First-principles data

- C10H24GaN3 in P-1: r2SCAN+rVV10 electrons per atom (filled shells, N 2p) 3.4, band centre from the valence band top (filled shells, N 2p) -4.35 eV, electrons per atom (filled shells, H 1s) 0.7, band centre from the valence band top (filled shells, H 1s) -5.37 eV, electrons per atom (filled shells, Ga 4s) 0.9, band centre from the valence band top (filled shells, Ga 4s) -5.49 eV
- orthorhombic IrGa2 in Cmcm, #63: r2SCAN+SOC (remark: The undoped crystal's own electrons and holes change the coefficient by 10 μV/K or more up to 10²¹ per cm³ at 300 K, up to 10²¹ at 600 K and up to 10²¹ at 900 K, and the second set's often at heavier doping and lower temperature too. Those values hang on the overlap, and on giving electrons and holes the same relaxation time. HSE06 gives these bands no gap) undoped Seebeck coefficient (c, 300 K) -1 μV/K, undoped Seebeck coefficient (c, 600 K) -1 μV/K, undoped Seebeck coefficient (c, 900 K) 0 μV/K
- monoclinic C4H4ClN3 in P21/c, #14: r2SCAN+rVV10 electron density of states mass 11 m_e, effective density of conduction states at 300 K 8.6e+20 per cm³, distance to the next conduction band 0.00 eV, hole mass 11 m_e, hole density of states mass 12 m_e, effective density of valence states at 300 K 1.1e+21 per cm³
- LaYIr2AlGa2 in Cm, 2 + 2 superlattice: HSE06 (remark: doubtful: it includes the strain energy of another functional's geometry) formation energy -0.90 eV per atom
- Cu2CdSn3S8 in R-3m: r²SCAN field gradient Vzz (Sn) 1.52 ×10²¹ V/m², field gradient's asymmetry (Sn) 0.83
- tetragonal La4Pt2O in I4/mmm, #139: r²SCAN states at the Fermi level per eV per atom of its element (La 5d) 0.85, states at the Fermi level per eV per atom of its element (La 4f) 0.067, states at the Fermi level per eV per atom of its element (Pt 5d) 0.16, states at the Fermi level per eV per atom of its element (O 2p) 0.014
- monoclinic La2PtSn2 in C2/m, #12, (010) face, 7.0 Å thick layer: PBEsol surface energy 1.20 J/m²
- orthorhombic Ba2GeSe in Cmcm, #63: r2SCAN+rVV10 resistivity times mean free path along worst axis 741 ×10⁻¹⁶ Ω m²
- orthorhombic La3Ir2Ga3 in Cmcm, #63, Ir-193 Mossbauer data: r²SCAN isomer shift against Ir metal (Ir) 1.18 mm/s
- wurtzite-type BeO (10−10)–Pd (001) interface: r2SCAN+rVV10 spacing 2.25 Å
- rhombohedral Sc2BiSe in R-3m, #166: rev-vdW-DF2 lowest optical phonon at the zone centre (negative if imaginary) 116.1 cm⁻¹
- hexagonal Zr3Nb2Ir3 in P63/mcm, #193: r²SCAN unscreened plasma energy of free electrons 3.49 eV, least unscreened plasma energy over polarisations 2.47 eV, lowest plasmon 15.50 eV, sunlight absorbed by an opaque piece 41 %, daylight through a 10 nm film 17 %, width of hyperbolic range 0.00 eV
- MoSi2 on InAlP2(001): r2SCAN with HSE06 band edges (remark: this method failed a lab check: a barrier's change between two contacts on one III–V crystal; this method failed a lab check: a barrier's change between two nitrides or other such compounds on Si or Ge) electron barrier 1.22 eV, hole barrier 1.01 eV
- Rb2FePu3O12 in C2/m: r²SCAN formation energy -2.36 eV per atom
- hexagonal LaCu2Ga3 in P6/mmm, #191, +0.8% isotropic strain within the (10-10) plane: HSE06 density of states within about 0.2 eV of the Fermi level 0.243 states/eV per atom, energy relative to the unstrained cell 1.003 meV/atom, mean in-plane stress, positive in tension 1.281 GPa
- orthorhombic Ag3PS4 in Pmn21, #31: r²SCAN shear modulus 11.4 GPa, Young's modulus 31.4 GPa, Poisson ratio 0.38, density 4.67 g/cm³, hydrostatic bulk modulus 37.8 GPa, universal anisotropy index 1.0